{"compound": "KCeI4", "space_group": "C2/m, #12", "method": "r²SCAN+rVV10", "mean Bader basin volume V_Bader of K [Å3]": 23.0, "mean Bader basin volume V_Bader of Ce [Å3]": 22.5, "mean Bader basin volume V_Bader of I [Å3]": 55.4}
{"compound": "Y3Pd13B2", "space_group": "P6/mmm", "method": "r²SCAN", "mean Bader basin volume V_Bader of Y [Å3]": 15.7, "mean Bader basin volume V_Bader of Pd [Å3]": 18.2, "mean Bader basin volume V_Bader of B [Å3]": 7.0}
{"compound": "Ba2RuPtP", "space_group": "P4/nmm", "method": "r²SCAN+rVV10", "mean Bader basin volume V_Bader of Ba [Å3]": 28.6, "mean Bader basin volume V_Bader of Ru [Å3]": 17.4, "mean Bader basin volume V_Bader of Pt [Å3]": 37.4, "mean Bader basin volume V_Bader of P [Å3]": 23.6}
{"compound": "Y6CP2", "space_group": "P21/c, #14", "method": "r²SCAN", "mean Bader basin volume V_Bader of Y [Å3]": 22.0, "mean Bader basin volume V_Bader of C [Å3]": 19.9, "mean Bader basin volume V_Bader of P [Å3]": 32.1}
{"compound": "ScPdCuGa", "space_group": "F-43m", "method": "r²SCAN", "mean Bader basin volume V_Bader of Sc [Å3]": 10.2, "mean Bader basin volume V_Bader of Pd [Å3]": 20.1, "mean Bader basin volume V_Bader of Cu [Å3]": 15.3, "mean Bader basin volume V_Bader of Ga [Å3]": 15.6}
{"compound": "La2PdCuGe2", "space_group": "P-6m2, #187", "method": "r²SCAN", "mean Bader basin volume V_Bader of La [Å3]": 22.6, "mean Bader basin volume V_Bader of Pd [Å3]": 22.9, "mean Bader basin volume V_Bader of Cu [Å3]": 18.5, "mean Bader basin volume V_Bader of Ge [Å3]": 24.8}
{"compound": "Ce3CuSnS7", "space_group": "P63, #173", "method": "r²SCAN", "mean Bader basin volume V_Bader of Ce [Å3]": 20.2, "mean Bader basin volume V_Bader of Cu [Å3]": 13.6, "mean Bader basin volume V_Bader of Sn [Å3]": 16.7, "mean Bader basin volume V_Bader of S [Å3]": 26.7}
{"compound": "Au7In2Bi", "space_group": "Cmmm, #65", "method": "r²SCAN", "mean Bader basin volume V_Bader of Au [Å3]": 22.4, "mean Bader basin volume V_Bader of In [Å3]": 20.9, "mean Bader basin volume V_Bader of Bi [Å3]": 24.3}
{"compound": "Pb6LaO7Br", "space_group": "Cmcm, #63", "method": "r²SCAN+rVV10", "mean Bader basin volume V_Bader of Pb [Å3]": 25.9, "mean Bader basin volume V_Bader of La [Å3]": 18.2, "mean Bader basin volume V_Bader of O [Å3]": 14.6, "mean Bader basin volume V_Bader of Br [Å3]": 36.9}
{"compound": "Mg6AgAl2", "space_group": "P-62m, #189", "method": "r²SCAN", "mean Bader basin volume V_Bader of Mg [Å3]": 7.9, "mean Bader basin volume V_Bader of Ag [Å3]": 44.4, "mean Bader basin volume V_Bader of Al [Å3]": 44.4}
{"compound": "Ba2PdCrO6", "space_group": "P-3m1, #164", "method": "r²SCAN", "mean Bader basin volume V_Bader of Ba [Å3]": 23.2, "mean Bader basin volume V_Bader of Pd [Å3]": 10.6, "mean Bader basin volume V_Bader of Cr [Å3]": 6.7, "mean Bader basin volume V_Bader of O [Å3]": 13.0}
{"compound": "MgZr4Co2In4", "space_group": "P2/m, #10", "method": "r²SCAN", "mean Bader basin volume V_Bader of Mg [Å3]": 9.1, "mean Bader basin volume V_Bader of Zr [Å3]": 16.8, "mean Bader basin volume V_Bader of Co [Å3]": 17.2, "mean Bader basin volume V_Bader of In [Å3]": 28.3}
{"compound": "Sr2C2At", "space_group": "C2/c, #15", "method": "r²SCAN+rVV10", "mean Bader basin volume V_Bader of Sr [Å3]": 20.2, "mean Bader basin volume V_Bader of C [Å3]": 19.6, "mean Bader basin volume V_Bader of At [Å3]": 52.6}
{"compound": "Ca5Cu2Cd", "space_group": "I4/mcm", "method": "r²SCAN", "mean Bader basin volume V_Bader of Ca [Å3]": 18.1, "mean Bader basin volume V_Bader of Cu [Å3]": 37.4, "mean Bader basin volume V_Bader of Cd [Å3]": 64.4}
{"compound": "Cu2InSe2S", "space_group": "Cc, #9", "method": "r²SCAN", "mean Bader basin volume V_Bader of Cu [Å3]": 14.4, "mean Bader basin volume V_Bader of In [Å3]": 20.1, "mean Bader basin volume V_Bader of Se [Å3]": 28.8, "mean Bader basin volume V_Bader of S [Å3]": 24.6}
{"compound": "TiVMoMn", "space_group": "F-43m", "method": "r²SCAN", "mean Bader basin volume V_Bader of Ti [Å3]": 10.2, "mean Bader basin volume V_Bader of V [Å3]": 11.8, "mean Bader basin volume V_Bader of Mo [Å3]": 20.1, "mean Bader basin volume V_Bader of Mn [Å3]": 15.5}
{"compound": "K3YBi2Te6", "space_group": "C2/m, #12", "method": "r²SCAN+rVV10", "mean Bader basin volume V_Bader of K [Å3]": 22.6, "mean Bader basin volume V_Bader of Y [Å3]": 16.8, "mean Bader basin volume V_Bader of Bi [Å3]": 26.4, "mean Bader basin volume V_Bader of Te [Å3]": 49.0}
{"compound": "RbAgPu2S4", "space_group": "Cmcm, #63", "method": "r²SCAN+rVV10", "mean Bader basin volume V_Bader of Rb [Å3]": 26.0, "mean Bader basin volume V_Bader of Ag [Å3]": 19.3, "mean Bader basin volume V_Bader of Pu [Å3]": 20.8, "mean Bader basin volume V_Bader of S [Å3]": 29.0}
{"compound": "Ca5Rh", "space_group": "C2/m, #12", "method": "r²SCAN", "mean Bader basin volume V_Bader of Ca [Å3]": 27.0, "mean Bader basin volume V_Bader of Rh [Å3]": 63.6}
{"compound": "Sr2Si2Se5", "space_group": "P21/c, #14", "method": "r²SCAN+rVV10", "mean Bader basin volume V_Bader of Sr [Å3]": 19.5, "mean Bader basin volume V_Bader of Si [Å3]": 11.0, "mean Bader basin volume V_Bader of Se [Å3]": 34.1}
{"compound": "VCrNi6", "space_group": "Pmm2, #25", "method": "r²SCAN", "mean Bader basin volume V_Bader of V [Å3]": 9.1, "mean Bader basin volume V_Bader of Cr [Å3]": 9.6, "mean Bader basin volume V_Bader of Ni [Å3]": 11.4}
{"compound": "Hg2GeSe4", "space_group": "I-4, #82", "method": "r²SCAN+rVV10", "mean Bader basin volume V_Bader of Hg [Å3]": 26.0, "mean Bader basin volume V_Bader of Ge [Å3]": 15.9, "mean Bader basin volume V_Bader of Se [Å3]": 29.2}
{"compound": "LiV2I6", "space_group": "C2, #5", "method": "r²SCAN+U+rVV10", "mean Bader basin volume V_Bader of Li [Å3]": 4.0, "mean Bader basin volume V_Bader of V [Å3]": 12.4, "mean Bader basin volume V_Bader of I [Å3]": 43.8}
{"compound": "Au7Zn3", "space_group": "C2/m, #12", "method": "r²SCAN", "mean Bader basin volume V_Bader of Au [Å3]": 18.7, "mean Bader basin volume V_Bader of Zn [Å3]": 11.2}
{"compound": "MgFe2Mo2O8Cl2", "space_group": "C2/m, #12", "method": "r²SCAN+U", "mean Bader basin volume V_Bader of Mg [Å3]": 4.8, "mean Bader basin volume V_Bader of Fe [Å3]": 10.2, "mean Bader basin volume V_Bader of Mo [Å3]": 11.0, "mean Bader basin volume V_Bader of O [Å3]": 17.1, "mean Bader basin volume V_Bader of Cl [Å3]": 30.7}
{"compound": "Ba7PdBi2O2", "space_group": "I4/mmm, #139", "method": "r²SCAN+rVV10", "mean Bader basin volume V_Bader of Ba [Å3]": 29.4, "mean Bader basin volume V_Bader of Pd [Å3]": 47.0, "mean Bader basin volume V_Bader of Bi [Å3]": 60.9, "mean Bader basin volume V_Bader of O [Å3]": 16.1}
{"compound": "Sr3Al2Ge4", "space_group": "C2/m, #12", "method": "r²SCAN", "mean Bader basin volume V_Bader of Sr [Å3]": 20.1, "mean Bader basin volume V_Bader of Al [Å3]": 10.9, "mean Bader basin volume V_Bader of Ge [Å3]": 34.8}
{"compound": "Sr6ScAl(BO3)6", "space_group": "R-3", "method": "r²SCAN", "mean Bader basin volume V_Bader of Sr [Å3]": 16.1, "mean Bader basin volume V_Bader of Sc [Å3]": 8.4, "mean Bader basin volume V_Bader of Al [Å3]": 3.2, "mean Bader basin volume V_Bader of B [Å3]": 1.5, "mean Bader basin volume V_Bader of O [Å3]": 14.4}
{"compound": "C8H22CeCl3O3", "space_group": "P-1, #2", "method": "r²SCAN+rVV10", "mean Bader basin volume V_Bader of Ce [Å3]": 18.5, "mean Bader basin volume V_Bader of H [Å3]": 6.3, "mean Bader basin volume V_Bader of C [Å3]": 8.8, "mean Bader basin volume V_Bader of O [Å3]": 15.2, "mean Bader basin volume V_Bader of Cl [Å3]": 30.4}
{"compound": "Pd8Au2Al", "space_group": "C2/m, #12", "method": "r²SCAN", "mean Bader basin volume V_Bader of Pd [Å3]": 15.8, "mean Bader basin volume V_Bader of Au [Å3]": 17.2, "mean Bader basin volume V_Bader of Al [Å3]": 6.9}
{"compound": "HfCuAg", "space_group": "P4/nmm, #129", "method": "r²SCAN", "mean Bader basin volume V_Bader of Hf [Å3]": 14.8, "mean Bader basin volume V_Bader of Cu [Å3]": 16.0, "mean Bader basin volume V_Bader of Ag [Å3]": 19.2}
{"compound": "AgN3O4", "space_group": "Pbca", "method": "r²SCAN", "mean Bader basin volume V_Bader of Ag [Å3]": 19.9, "mean Bader basin volume V_Bader of N [Å3]": 7.6, "mean Bader basin volume V_Bader of O [Å3]": 13.9}